Calculated properties

Crystal; Theory; Remark; Result
amorphous La83Hf17 oxide; r²SCAN+rVV10; "a learned potential made the glass; this method failed its lab check; its conductivities tend to be low"; "k_AF (T = 100 K) 0.452 W/(m K); k_AF (T = 150 K) 0.587 W/(m K); k_AF (T = 200 K) 0.672 W/(m K); k_AF (T = 250 K) 0.727 W/(m K); k_AF (T = 400 K) 0.805 W/(m K); k_AF (T = 500 K) 0.826 W/(m K)"
a-GeTeS (atomic ratio Ge:Te:S = 7:54:39); r²SCAN+rVV10; "a learned potential made the glass; this method failed its lab check; its conductivities tend to be low"; k_AF (T = 600 K) 0.142 W/(m K)
a-GeSbTe (atomic ratio Ge:Sb:Te = 32:27:41); r²SCAN+rVV10; "a learned potential made the glass; this method failed its lab check; its conductivities tend to be low"; "k_AF (T = 100 K) 0.144 W/(m K); k_AF (T = 150 K) 0.149 W/(m K); k_AF (T = 200 K) 0.152 W/(m K); k_AF (T = 250 K) 0.153 W/(m K); k_AF (T = 400 K) 0.154 W/(m K); k_AF (T = 500 K) 0.154 W/(m K)"
a-Zr₂₃.₁Sr₁₅.₄O₆₁.₅; r²SCAN+rVV10; "a learned potential made the glass; this method failed its lab check; its conductivities tend to be low"; "k_AF (T = 100 K) 0.432 W/(m K); k_AF (T = 150 K) 0.579 W/(m K); k_AF (T = 200 K) 0.679 W/(m K); k_AF (T = 250 K) 0.747 W/(m K); k_AF (T = 400 K) 0.848 W/(m K); k_AF (T = 500 K) 0.878 W/(m K)"
a-Si₂₆.₂Ca₅.₇Al₃.₉O₆₄.₁; r²SCAN+rVV10; "a learned potential made the glass; this method failed its lab check; its conductivities tend to be low"; "k_AF (T = 100 K) 0.435 W/(m K); k_AF (T = 150 K) 0.599 W/(m K); k_AF (T = 200 K) 0.712 W/(m K); k_AF (T = 250 K) 0.794 W/(m K); k_AF (T = 400 K) 0.939 W/(m K); k_AF (T = 500 K) 0.992 W/(m K)"
amorphous Ga20Ge16S50Se14; r²SCAN+rVV10; "a learned potential made the glass; this method failed its lab check; its conductivities tend to be low"; "k_AF (T = 100 K) 0.181 W/(m K); k_AF (T = 150 K) 0.201 W/(m K); k_AF (T = 200 K) 0.212 W/(m K); k_AF (T = 250 K) 0.218 W/(m K); k_AF (T = 400 K) 0.225 W/(m K); k_AF (T = 500 K) 0.227 W/(m K)"
a-Ge₃SbSe₆; r²SCAN+rVV10; "a learned potential made the glass; this method failed its lab check; its conductivities tend to be low"; "k_AF (T = 100 K) 0.151 W/(m K); k_AF (T = 150 K) 0.161 W/(m K); k_AF (T = 200 K) 0.166 W/(m K); k_AF (T = 250 K) 0.168 W/(m K); k_AF (T = 400 K) 0.170 W/(m K); k_AF (T = 500 K) 0.171 W/(m K)"
amorphous In2O3–ZnO–MgO–Ga2O3 (40.3 mol% In2O3, 28.8 mol% ZnO, 27.3 mol% MgO, 3.6 mol% Ga2O3); r²SCAN+rVV10; "a learned potential made the glass; this method failed its lab check; its conductivities tend to be low"; k_AF (T = 600 K) 0.891 W/(m K)
a-GeAsSe (atomic ratio Ge:As:Se = 16:11:73); r²SCAN+rVV10; "a learned potential made the glass; this method failed its lab check; its conductivities tend to be low"; k_AF (T = 600 K) 0.140 W/(m K)
a-Hf–Al–O–N (34.2 at.% Hf, 4.2 at.% Al, 35.1 at.% O and 26.5 at.% N); r²SCAN+rVV10; "a learned potential made the glass; this method failed its lab check; its conductivities tend to be low"; k_AF (T = 600 K) 0.942 W/(m K)
a-InGeTeS (atomic ratio In:Ge:Te:S = 7:9:72:12); r²SCAN+rVV10; "a learned potential made the glass; this method failed its lab check; its conductivities tend to be low"; k_AF (T = 600 K) 0.132 W/(m K)
a-Zn₂₃.₄Hf₁₀Zr₄.₆In₃.₈O₅₈.₂; r²SCAN+rVV10; "a learned potential made the glass; this method failed its lab check; its conductivities tend to be low"; k_AF (T = 600 K) 0.893 W/(m K)